First-principles data

DFT-PBEsol run on Rb2WBr6 (Fm-3m, no. 225) finished: unit-cell volume (36 atoms) = 1127 Å³
PET-OMAD-S (machine-learned potential) run on In5AlN4P2 (R3, no. 146) finished: unit-cell volume (hexagonal axes) = 629.1 Å³, number of formula units Z = 3
SevenNet-l3i5 (machine-learned potential) run on Ir2Te (P63/mmc) finished: unit-cell volume (Z = 2) = 114.3 Å³
DFT-r2SCAN run on LuScAl4S8 (C2/m) finished: unit-cell volume = 549.2 Å³, number of atoms in the cell = 28